DFT results

## orthorhombic InSe2O5F [No. 20], 300 K
r2SCAN meta-GGA results
median free path (heat carriers): 22 nm
median speed (heat carriers): 2.0 km/s
median lifetime (heat carriers): 10 ps

## rhombohedral IrIn6O12 [No. 148], 300 K
r2SCAN meta-GGA results
median free path (heat carriers): 48 nm
median speed (heat carriers): 2.9 km/s
median lifetime (heat carriers): 13 ps

## Cs2Ni3Se4 [Fmmm], at 300 K
r²SCAN+rVV10 results
median free path (heat carriers): 19 nm
median speed (heat carriers): 1.6 km/s
median lifetime (heat carriers): 11 ps

## orthorhombic In3Bi2S7 [No. 36], 300 K
r²SCAN+rVV10 results
median free path (heat carriers): 11 nm
median speed (heat carriers): 1.4 km/s
median lifetime (heat carriers): 7.9 ps

## trigonal InGeIrO6 [No. 163], 300 K
r2SCAN meta-GGA results
median free path (heat carriers): 65 nm
median speed (heat carriers): 2.9 km/s
median lifetime (heat carriers): 21 ps

## orthorhombic AlInSe3 [No. 36], 600 K
r²SCAN+rVV10 results
median free path (heat carriers): 31 nm
median speed (heat carriers): 2.0 km/s
median lifetime (heat carriers): 12 ps

## orthorhombic ZnCaSrP2 [No. 36], 300 K
r2SCAN meta-GGA results
median free path (heat carriers): 19 nm
median speed (heat carriers): 2.3 km/s
median lifetime (heat carriers): 7.9 ps

## tetragonal HgCuAgGeS4 [No. 82], 300 K
r2SCAN meta-GGA results
median free path (heat carriers): 21 nm
median speed (heat carriers): 1.5 km/s
median lifetime (heat carriers): 16 ps

## orthorhombic Sr3LiAs2H [No. 62], 300 K
r2SCAN meta-GGA results
median free path (heat carriers): 19 nm
median speed (heat carriers): 2.2 km/s
median lifetime (heat carriers): 9.5 ps

## tetragonal CrGeWO6 [No. 102], 300 K
r²SCAN+U results
median free path (heat carriers): 160 nm
median speed (heat carriers): 3.7 km/s
median lifetime (heat carriers): 35 ps

## Ba2CaSeO6 [Fm-3m], at 300 K
r2SCAN meta-GGA results
median free path (heat carriers): 44 nm
median speed (heat carriers): 2.9 km/s
median lifetime (heat carriers): 12 ps

## trigonal Zn5SeS4 [No. 156], 600 K
r2SCAN meta-GGA results
median free path (heat carriers): 140 nm
median speed (heat carriers): 2.5 km/s
median lifetime (heat carriers): 43 ps